DFT results

Within r²SCAN, KCaCuF6 in Imma is found to have an energy above hull of 26 meV/atom, a cohesive energy of 4.20 eV/atom and a density of 3.26 g/cm³.